DFT results

r2SCAN predicts that MgIrGe (#62) has a field gradient Vzz (Mg) of -1.51 ×10²¹ V/m², a field gradient's asymmetry (Mg) of 0.17, a quadrupole coupling size (Mg) of 7.27 MHz, a highest NQR line (Mg) of 2.17 MHz, a field gradient Vzz (Ge) of 10.3 ×10²¹ V/m² and a field gradient's asymmetry (Ge) of 0.24.
r2SCAN+rVV10 predicts that Tl2HgReCl8 (#2) has a field gradient Vzz (Tl) of -3.54 ×10²¹ V/m², a field gradient's asymmetry (Tl) of 0.81, a field gradient Vzz (Re) of 2.31 ×10²¹ V/m², a quadrupole coupling size (Re) of 108 MHz and a highest NQR line (Re) of 29.4 MHz.
r2SCAN predicts that La3RuC4 (#12) has a field gradient Vzz (Ru) of -22.2 ×10²¹ V/m², a field gradient's asymmetry (Ru) of 0.04, a quadrupole coupling size (Ru) of 246 MHz and a highest NQR line (Ru) of 73.9 MHz.
r2SCAN gives Y5Sn3Se (#193) a field gradient Vzz (Sn) of 10.9 ×10²¹ V/m², a field gradient's asymmetry (Sn) of 0.18, a field gradient Vzz (Se) of -4.58 ×10²¹ V/m² and a field gradient's asymmetry (Se) of 0.00.
r2SCAN predicts that Zr4PN3 (#194) has a field gradient Vzz (P) of -0.08 ×10²¹ V/m² and a field gradient's asymmetry (P) of 0.00.
r2SCAN gives La2Pt6Sn (#12) a field gradient Vzz (La) of 4.01 ×10²¹ V/m², a field gradient's asymmetry (La) of 0.37, a quadrupole coupling size (La) of 20.0 MHz, a highest NQR line (La) of 4.22 MHz, a field gradient Vzz (Sn) of -11.7 ×10²¹ V/m² and a field gradient's asymmetry (Sn) of 0.13.
r2SCAN predicts that La2Pd4Zn3Sn (#115) has a field gradient Vzz (La) of -1.81 ×10²¹ V/m², a field gradient's asymmetry (La) of 0.27, a quadrupole coupling size (La) of 9.00 MHz, a highest NQR line (La) of 1.91 MHz, a field gradient Vzz (Sn) of -5.06 ×10²¹ V/m² and a field gradient's asymmetry (Sn) of 0.00.
r2SCAN predicts that ScCmO3 (#62) has a field gradient Vzz (Sc) of -0.95 ×10²¹ V/m², a field gradient's asymmetry (Sc) of 0.79, a quadrupole coupling size (Sc) of 5.07 MHz and a highest NQR line (Sc) of 1.01 MHz.
r2SCAN predicts that NaGeTaO5 (#15) has a field gradient Vzz (Na) of 1.28 ×10²¹ V/m², a field gradient's asymmetry (Na) of 0.50, a quadrupole coupling size (Na) of 3.23 MHz, a highest NQR line (Na) of 1.68 MHz, a field gradient Vzz (Ge) of -1.91 ×10²¹ V/m² and a field gradient's asymmetry (Ge) of 0.77.
r2SCAN+rVV10 predicts that Cs2HgPtCl6 (#139) has a field gradient Vzz (Cs) of -0.44 ×10²¹ V/m², a field gradient's asymmetry (Cs) of 0.00, a quadrupole coupling size (Cs) of 0.036 MHz and a highest NQR line (Cs) of 0.008 MHz.
r2SCAN+U gives Ca2Fe2O7 (Fd-3m) a field gradient Vzz (Ca) of -7.37 ×10²¹ V/m², a field gradient's asymmetry (Ca) of 0.00, a quadrupole coupling size (Ca) of 7.27 MHz, a highest NQR line (Ca) of 1.56 MHz, a field gradient Vzz (Fe) of 0.89 ×10²¹ V/m² and a field gradient's asymmetry (Fe) of 0.00.
r2SCAN+U+rVV10 gives Tl2MnBr5 (#8) a field gradient Vzz (Mn) of -1.08 ×10²¹ V/m², a field gradient's asymmetry (Mn) of 0.02, a quadrupole coupling size (Mn) of 8.59 MHz and a highest NQR line (Mn) of 2.58 MHz.
r2SCAN predicts that SrSiF (#166) has a field gradient Vzz (F) of -0.34 ×10²¹ V/m² and a field gradient's asymmetry (F) of 0.00.
r2SCAN gives PbFCl-type BaClF a field gradient Vzz (Ba) of 0.72 ×10²¹ V/m², a field gradient's asymmetry (Ba) of 0.00, a quadrupole coupling size (Ba) of 4.12 MHz, a highest NQR line (Ba) of 2.06 MHz, a field gradient Vzz (Cl) of -1.25 ×10²¹ V/m² and a field gradient's asymmetry (Cl) of 0.00.
r2SCAN gives InNbO3 (#148) a field gradient Vzz (In) of -6.69 ×10²¹ V/m², a field gradient's asymmetry (In) of 0.00, a quadrupole coupling size (In) of 125 MHz, a highest NQR line (In) of 20.8 MHz, a field gradient Vzz (Nb) of 3.97 ×10²¹ V/m² and a field gradient's asymmetry (Nb) of 0.00.
r2SCAN+U predicts that FeV2O4 (C2/c) has a field gradient Vzz (Fe) of 17.8 ×10²¹ V/m² and a field gradient's asymmetry (Fe) of 0.27.